First-principles data

| compound | symmetry | method | remark | result |
|---|---|---|---|---|
| Cu2AsTe4 | P-42m | r²SCAN+rVV10 | - | ΔE_hull 81 meV/atom; cohesive energy of the solid 3.01 eV per atom; density of states at the Fermi energy 0.57 per eV per atom; bare linear specific-heat coefficient γ_b 9.38 mJ/(mol K²); mass per unit volume 6.13 g/cm³; spin-orbit-corrected formation energy per atom 0.033 eV per atom |
| Ba5Si3F | I4/mcm, No. 140 | r2SCAN meta-GGA | - | ΔE_hull 19 meV/atom; cohesive energy of the solid 3.87 eV per atom; density of states at the Fermi energy 0.63 per eV per atom; bare linear specific-heat coefficient γ_b 13.23 mJ/(mol K²); mass per unit volume 4.41 g/cm³ |
| Sr3Ir2Ga4 | C2/m | r2SCAN meta-GGA | - | ΔE_hull 55 meV/atom; cohesive energy of the solid 3.99 eV per atom; density of states at the Fermi energy 0.54 per eV per atom; bare linear specific-heat coefficient γ_b 11.52 mJ/(mol K²); mass per unit volume 7.21 g/cm³; spin-orbit-corrected formation energy per atom -0.541 eV per atom |
| amorphous Ni52W36N12 | - | r2SCAN meta-GGA | a learned potential made the glass | vibrational entropy (300 K) 3.68 k_B per atom; ZPE 40.0 meV/atom |